Calculated properties

According to r2SCAN, Heusler LiAg2In (space group Fm-3m) has a colour CIELAB (L*) of 88, a colour CIELAB (a*) of 4, a colour CIELAB (b*) of 38 and a colour CIELAB (C*) of 38. At the r2SCAN level, VCoRuRh (space group Pmmm) shows a colour CIELAB (L*) of 88, a colour CIELAB (a*) of 0.00, a colour CIELAB (b*) of 0.00 and a colour CIELAB (C*) of 1. At the r2SCAN level, TiNbAl (space group P6₃/mmc, No. 194) shows a colour CIELAB (L*) of 79, a colour CIELAB (a*) of 2, a colour CIELAB (b*) of 1 and a colour CIELAB (C*) of 2. According to r2SCAN, Pt₃Ga₂As (space group Cmcm, No. 63) has a colour CIELAB (L*) of 78, a colour CIELAB (a*) of 2, a colour CIELAB (b*) of 3 and a colour CIELAB (C*) of 4. According to r2SCAN, KSr₂Nb₃O₉ (space group P-3m1, No. 164) has a colour CIELAB (L*) of 33, a colour CIELAB (a*) of 66, a colour CIELAB (b*) of 12 and a colour CIELAB (C*) of 68. At the r2SCAN level, Ir₂Pt (space group Immm, No. 71) shows a colour CIELAB (L*) of 89, a colour CIELAB (a*) of 0.00, a colour CIELAB (b*) of 0.00 and a colour CIELAB (C*) of 0.00. At the r2SCAN level, Ti₃PtAl₂C (space group Fd-3m, No. 227) shows a colour CIELAB (L*) of 75, a colour CIELAB (a*) of 3, a colour CIELAB (b*) of 6 and a colour CIELAB (C*) of 7. At the r2SCAN level, Ca₂Ir₄AlGe₃ (space group P-4m2, No. 115) shows a colour CIELAB (L*) of 77, a colour CIELAB (a*) of 5, a colour CIELAB (b*) of 0.00 and a colour CIELAB (C*) of 5. According to r2SCAN, YAg₃Zn₈ (space group P3m1, No. 156) has a colour CIELAB (L*) of 85, a colour CIELAB (a*) of 3, a colour CIELAB (b*) of 3 and a colour CIELAB (C*) of 4. At the r2SCAN level, ZrRhIrSn (space group I-4m2, No. 119) shows a colour CIELAB (L*) of 78, a colour CIELAB (a*) of 2, a colour CIELAB (b*) of -3 and a colour CIELAB (C*) of 4. According to r2SCAN, PdGa₄Al (space group I4/mcm, No. 140) has a colour CIELAB (L*) of 87, a colour CIELAB (a*) of 0.00, a colour CIELAB (b*) of -2 and a colour CIELAB (C*) of 2. At the r2SCAN level, La₂MgAl (space group P4/mmm, No. 123) shows a colour CIELAB (L*) of 82, a colour CIELAB (a*) of 0.00, a colour CIELAB (b*) of 2 and a colour CIELAB (C*) of 2. At the r2SCAN level, ZrAg4 (space group I4/m) shows a colour CIELAB (L*) of 78, a colour CIELAB (a*) of 3, a colour CIELAB (b*) of 5 and a colour CIELAB (C*) of 6. According to r2SCAN, Tl6SeO12 (space group R-3) has a colour CIELAB (L*) of 52, a colour CIELAB (a*) of 1, a colour CIELAB (b*) of 0.00 and a colour CIELAB (C*) of 1. According to r2SCAN, PuAs (space group Pm-3m) has a colour CIELAB (L*) of 73, a colour CIELAB (a*) of 1, a colour CIELAB (b*) of 13 and a colour CIELAB (C*) of 13. According to r2SCAN+rVV10, AsTe₂ (space group C2/m, No. 12) has a colour CIELAB (L*) of 83, a colour CIELAB (a*) of 0.00, a colour CIELAB (b*) of -3 and a colour CIELAB (C*) of 3. At the r2SCAN level, Th₂Ru₆C₅ (space group P4/mbm, No. 127) shows a colour CIELAB (L*) of 76, a colour CIELAB (a*) of 3, a colour CIELAB (b*) of 2 and a colour CIELAB (C*) of 4. According to r2SCAN, LaMg₂InGe (space group I4mm, No. 107) has a colour CIELAB (L*) of 77, a colour CIELAB (a*) of 1, a colour CIELAB (b*) of 1 and a colour CIELAB (C*) of 1. At the r2SCAN level, PdSnP (space group P2₁/c, No. 14) shows a colour CIELAB (L*) of 79, a colour CIELAB (a*) of -1, a colour CIELAB (b*) of 1 and a colour CIELAB (C*) of 1. At the r2SCAN level, YTi₂Ga₄ (space group I4/mmm, No. 139) shows a colour CIELAB (L*) of 76, a colour CIELAB (a*) of 0.00, a colour CIELAB (b*) of 2 and a colour CIELAB (C*) of 2. According to r2SCAN, PrRhSn (space group P-62m, No. 189) has a colour CIELAB (L*) of 78, a colour CIELAB (a*) of -6, a colour CIELAB (b*) of 4 and a colour CIELAB (C*) of 7. At the r2SCAN level, SrCa₅Au₆ (space group Cmmm, No. 65) shows a colour CIELAB (L*) of 69, a colour CIELAB (a*) of 22, a colour CIELAB (b*) of -2 and a colour CIELAB (C*) of 22. At the r2SCAN level, Co₃Ge (space group Fm-3m, No. 225) shows a colour CIELAB (L*) of 83, a colour CIELAB (a*) of -8, a colour CIELAB (b*) of 19 and a colour CIELAB (C*) of 20. According to r2SCAN, Ta₂WFe (space group P4/mmm, No. 123) has a colour CIELAB (L*) of 80, a colour CIELAB (a*) of -1, a colour CIELAB (b*) of 0.00 and a colour CIELAB (C*) of 1. According to r2SCAN, Mg₂TaPt₉ (space group P4/mmm, No. 123) has a colour CIELAB (L*) of 84, a colour CIELAB (a*) of -3, a colour CIELAB (b*) of 0.00 and a colour CIELAB (C*) of 3. According to r2SCAN, Sc₂CrFe₃ (space group P6₃/mmc, No. 194) has a colour CIELAB (L*) of 79, a colour CIELAB (a*) of 1, a colour CIELAB (b*) of 3 and a colour CIELAB (C*) of 3. According to r2SCAN, Mn4CoIrSi2 (space group P-4m2) has a colour CIELAB (L*) of 76, a colour CIELAB (a*) of -1, a colour CIELAB (b*) of -1 and a colour CIELAB (C*) of 1. According to r2SCAN, Mg3Rh3In (space group R-3m) has a colour CIELAB (L*) of 81, a colour CIELAB (a*) of -2, a colour CIELAB (b*) of 3 and a colour CIELAB (C*) of 4. According to r2SCAN, Ti₃Zn₃O (space group Fd-3m, No. 227) has a colour CIELAB (L*) of 75, a colour CIELAB (a*) of 1, a colour CIELAB (b*) of 4 and a colour CIELAB (C*) of 4. According to r2SCAN, Y₂CuSi (space group Amm2, No. 38) has a colour CIELAB (L*) of 74, a colour CIELAB (a*) of -2, a colour CIELAB (b*) of 10 and a colour CIELAB (C*) of 10. According to r2SCAN, Y₃HfZr₂N₆ (space group C2/m, No. 12) has a colour CIELAB (L*) of 80, a colour CIELAB (a*) of 12, a colour CIELAB (b*) of 82 and a colour CIELAB (C*) of 83. According to r2SCAN, Sc₂MgIr₃ (space group Cmmm, No. 65) has a colour CIELAB (L*) of 79, a colour CIELAB (a*) of 2, a colour CIELAB (b*) of 13 and a colour CIELAB (C*) of 13.